Calculated properties

orthorhombic MgMnPt$_{2}$ (#47), [110] axis strained uniaxially by +2.25% / DFT (r2SCAN) / longest distance from Mg to its first shell of neighbours 3.003 Å / mean transverse strain -0.760 %